Simulation summary

## ordered Mg₀.₂Zn₀.₈Se (I4̄m2, No. 119)
PET-MAD-S 1.6 (machine-learned potential) results
unit cell volume: 468.2 Å³
number of atoms in the cell: 20
volume per atom: 23.41 Å³